DFT results

formula, symmetry, functional, remark, bulk modulus B [GPa], experiment
Sr5Ag2O8, I4/mmm, r²SCAN, -, 99, -
fcc Pd, -, GGA-PBEsol, -, 205, bulk modulus 193 GPa (compressibility)
ZrPd6Ag, "P4/mmm, No. 123", r²SCAN, -, 166, -
EuGe, "Cmcm, No. 63", r²SCAN, -, 51, -
CuScSnSe3, "P21/m, No. 11", r²SCAN, -, 43, -
C22H20F4I2N4O2, "P-1, No. 2", r2SCAN+rVV10, -, 13, -
RuCuAl4, "P4/mcc, No. 124", PET-MAD-S 1.6 (machine-learned potential), doubtful, 115, -
Mn2Pd6B, "P4/mmm, No. 123", r²SCAN, -, 163, -